Calculated properties

rhombohedral WSSe (R3m), freestanding sheet, layer count 4 by DFT-LDA → cleaving energy 0.28 J m⁻²
monoclinic MoCs2O2S2 (C2/c) by r²SCAN, of the electrons alone, at long wavelengths → birefringence Δn 0.196, index of refraction 1.837